First-principles data

C₂H₃ClCu₂N₄S (#15) by r²SCAN+rVV10 -> field gradient Vzz (S) -22.0 ×10²¹ V/m², field gradient's asymmetry (S) 0.79, quadrupole coupling size (S) 36.9 MHz, highest NQR line (S) 20.3 MHz, field gradient Vzz (Cl) 3.83 ×10²¹ V/m², field gradient's asymmetry (Cl) 0.22
americium disilicide (AmSi₂) (#141) by DFT (r2SCAN) -> field gradient Vzz (Si) -2.55 ×10²¹ V/m², field gradient's asymmetry (Si) 0.51
La₂GdMg₃Ir₂Pd (#38) by DFT (r2SCAN) -> field gradient Vzz (La) 3.20 ×10²¹ V/m², field gradient's asymmetry (La) 0.44, quadrupole coupling size (La) 15.9 MHz, highest NQR line (La) 3.34 MHz, field gradient Vzz (Gd) -7.03 ×10²¹ V/m², field gradient's asymmetry (Gd) 0.96
Na₂CePuBr₈ (#10) by r²SCAN+U -> field gradient Vzz (Na) 0.58 ×10²¹ V/m², field gradient's asymmetry (Na) 0.28, quadrupole coupling size (Na) 1.47 MHz, highest NQR line (Na) 0.745 MHz
WRuB (Pnma) by DFT (r2SCAN) -> field gradient Vzz (W) 13.3 ×10²¹ V/m², field gradient's asymmetry (W) 0.43, field gradient Vzz (Ru) -6.85 ×10²¹ V/m², field gradient's asymmetry (Ru) 0.21, quadrupole coupling size (Ru) 76.2 MHz, highest NQR line (Ru) 22.7 MHz
Mg₂Rh₃Sn (#65) by DFT (r2SCAN) -> field gradient Vzz (Mg) -0.21 ×10²¹ V/m², field gradient's asymmetry (Mg) 0.88, quadrupole coupling size (Mg) 1.02 MHz, highest NQR line (Mg) 0.276 MHz, field gradient Vzz (Sn) 6.58 ×10²¹ V/m², field gradient's asymmetry (Sn) 0.47
C4H14Br2N2 (P21/c) by r²SCAN+rVV10 -> field gradient Vzz (N) 1.55 ×10²¹ V/m², field gradient's asymmetry (N) 0.23, quadrupole coupling size (N) 0.768 MHz, highest NQR line (N) 0.619 MHz, field gradient Vzz (Br) -3.44 ×10²¹ V/m², field gradient's asymmetry (Br) 0.80
C₁₂H₁₄Br₂N₂Zn (#15) by r²SCAN+rVV10 -> field gradient Vzz (N) -5.10 ×10²¹ V/m², field gradient's asymmetry (N) 0.47, quadrupole coupling size (N) 2.52 MHz, highest NQR line (N) 2.19 MHz, field gradient Vzz (Zn) -2.59 ×10²¹ V/m², field gradient's asymmetry (Zn) 0.57
KCd(OCN)₃ (#62) by DFT (r2SCAN) -> field gradient Vzz (K) -0.86 ×10²¹ V/m², field gradient's asymmetry (K) 0.81, quadrupole coupling size (K) 1.25 MHz, highest NQR line (K) 0.690 MHz, field gradient Vzz (Cd) -6.56 ×10²¹ V/m², field gradient's asymmetry (Cd) 0.92
MgMnAu₄Al₂ (#166) by DFT (r2SCAN) -> field gradient Vzz (Mg) 0.12 ×10²¹ V/m², field gradient's asymmetry (Mg) 0.00, quadrupole coupling size (Mg) 0.586 MHz, highest NQR line (Mg) 0.176 MHz, field gradient Vzz (Al) 0.09 ×10²¹ V/m², field gradient's asymmetry (Al) 0.00
LaInTe₂ (#38) by r²SCAN+rVV10 -> field gradient Vzz (La) 2.08 ×10²¹ V/m², field gradient's asymmetry (La) 0.31, quadrupole coupling size (La) 10.4 MHz, highest NQR line (La) 2.20 MHz, field gradient Vzz (In) -13.6 ×10²¹ V/m², field gradient's asymmetry (In) 0.34
BaAgNbSe₄ (#11) by r²SCAN+rVV10 -> field gradient Vzz (Nb) -4.65 ×10²¹ V/m², field gradient's asymmetry (Nb) 0.42, quadrupole coupling size (Nb) 36.0 MHz, highest NQR line (Nb) 5.92 MHz
Cu2PdF8 (C2/m) by r²SCAN+U+rVV10 -> field gradient Vzz (Cu) -20.4 ×10²¹ V/m², field gradient's asymmetry (Cu) 0.83, quadrupole coupling size (Cu) 109 MHz, highest NQR line (Cu) 60.3 MHz
Rb₃K₂InBr₆ (#12) by r²SCAN+rVV10 -> field gradient Vzz (K) 0.31 ×10²¹ V/m², field gradient's asymmetry (K) 0.08, quadrupole coupling size (K) 0.449 MHz, highest NQR line (K) 0.225 MHz, field gradient Vzz (In) 0.52 ×10²¹ V/m², field gradient's asymmetry (In) 0.53
La₃IrAl₃Sn₂ (#189) by DFT (r2SCAN) -> field gradient Vzz (La) -4.43 ×10²¹ V/m², quadrupole coupling size (La) 22.1 MHz, highest NQR line (La) 4.73 MHz, field gradient Vzz (Al) -2.75 ×10²¹ V/m², field gradient's asymmetry (Al) 0.02
NaLiZn₂Br₆ (#15) by r²SCAN+rVV10 -> field gradient Vzz (Na) 0.197 ×10²¹ V/m², field gradient's asymmetry (Na) 0.08, quadrupole coupling size (Na) 0.495 MHz, highest NQR line (Na) 0.248 MHz, field gradient Vzz (Li) -0.088 ×10²¹ V/m², field gradient's asymmetry (Li) 0.27
rhombohedral cadmium metastannate by DFT (r2SCAN) -> field gradient Vzz (Cd) 4.49 ×10²¹ V/m², field gradient's asymmetry (Cd) 0.00, field gradient Vzz (Sn) 3.82 ×10²¹ V/m², field gradient's asymmetry (Sn) 0.00, field gradient Vzz (O) -5.77 ×10²¹ V/m², field gradient's asymmetry (O) 0.50
Sr₃PtZn (#11) by DFT (r2SCAN) -> field gradient Vzz (Zn) -4.88 ×10²¹ V/m², field gradient's asymmetry (Zn) 0.05, quadrupole coupling size (Zn) 14.4 MHz, highest NQR line (Zn) 4.31 MHz
K₂CuP₂O₇ (#62) by r²SCAN+U -> field gradient Vzz (Cu) -15.8 ×10²¹ V/m², field gradient's asymmetry (Cu) 0.07, quadrupole coupling size (Cu) 83.9 MHz, highest NQR line (Cu) 42.0 MHz
LaNi₃Ge₂ (#194) by DFT (r2SCAN) -> field gradient Vzz (La) -4.98 ×10²¹ V/m², field gradient's asymmetry (La) 0.00, quadrupole coupling size (La) 24.8 MHz, highest NQR line (La) 5.32 MHz
HgSb₂F₁₂ (#2) by r²SCAN+rVV10 -> field gradient Vzz (Sb) 4.48 ×10²¹ V/m², field gradient's asymmetry (Sb) 0.23, quadrupole coupling size (Sb) 58.9 MHz, highest NQR line (Sb) 17.5 MHz
HfZr₂NiRh₂In₃ (#38) by DFT (r2SCAN) -> field gradient Vzz (Rh) 15.0 ×10²¹ V/m², field gradient's asymmetry (Rh) 0.04
NiCu₄Al₅ (#12) by DFT (r2SCAN) -> field gradient Vzz (Ni) -2.32 ×10²¹ V/m², field gradient's asymmetry (Ni) 0.48, quadrupole coupling size (Ni) 9.10 MHz, highest NQR line (Ni) 4.72 MHz
CoNiGa₃ (#74) by DFT (r2SCAN) -> field gradient Vzz (Ni) 1.92 ×10²¹ V/m², field gradient's asymmetry (Ni) 0.69, quadrupole coupling size (Ni) 7.52 MHz, highest NQR line (Ni) 4.05 MHz
Au₇GaSn₂Sb₂ (#139) by DFT (r2SCAN) -> field gradient Vzz (Sb) -7.37 ×10²¹ V/m², field gradient's asymmetry (Sb) 0.00, quadrupole coupling size (Sb) 96.8 MHz, highest NQR line (Sb) 29.0 MHz
ScZnGaAl (Pmmm) by DFT (r2SCAN) -> field gradient Vzz (Al) 2.01 ×10²¹ V/m², field gradient's asymmetry (Al) 0.29, quadrupole coupling size (Al) 7.14 MHz, highest NQR line (Al) 2.11 MHz
Zr₆CON₂ (#146) by DFT (r2SCAN) -> field gradient Vzz (C) -0.06 ×10²¹ V/m², field gradient's asymmetry (C) 0.00, field gradient Vzz (O) -1.22 ×10²¹ V/m², field gradient's asymmetry (O) 0.00, quadrupole coupling size (O) 0.754 MHz, highest NQR line (O) 0.226 MHz
ilmenite NaBiO3 (R-3) by DFT (r2SCAN) -> field gradient Vzz (Na) 0.29 ×10²¹ V/m², field gradient's asymmetry (Na) 0.00, quadrupole coupling size (Na) 0.725 MHz, highest NQR line (Na) 0.363 MHz, field gradient Vzz (Bi) 10.4 ×10²¹ V/m², field gradient's asymmetry (Bi) 0.00
La₃IrGa₃Sn₂ (#189) by DFT (r2SCAN) -> field gradient Vzz (La) -4.65 ×10²¹ V/m², quadrupole coupling size (La) 23.2 MHz, highest NQR line (La) 4.90 MHz, field gradient Vzz (Ga) -8.57 ×10²¹ V/m², field gradient's asymmetry (Ga) 0.04
TaFeCoPt (#47) by DFT (r2SCAN) -> field gradient Vzz (Co) 0.59 ×10²¹ V/m², quadrupole coupling size (Co) 6.04 MHz, highest NQR line (Co) 1.26 MHz
C₁₂H₁₄N₂NiO₄ (#15) by r²SCAN+rVV10 -> field gradient Vzz (N) -6.86 ×10²¹ V/m², field gradient's asymmetry (N) 0.39, quadrupole coupling size (N) 3.39 MHz, highest NQR line (N) 2.88 MHz, field gradient Vzz (Ni) -1.16 ×10²¹ V/m², field gradient's asymmetry (Ni) 0.01
Ca₃Rh₄Si₄ (#217) by DFT (r2SCAN) -> field gradient Vzz (Ca) -6.69 ×10²¹ V/m², field gradient's asymmetry (Ca) 0.00, quadrupole coupling size (Ca) 6.60 MHz, highest NQR line (Ca) 1.41 MHz, field gradient Vzz (Rh) -2.29 ×10²¹ V/m², field gradient's asymmetry (Rh) 0.00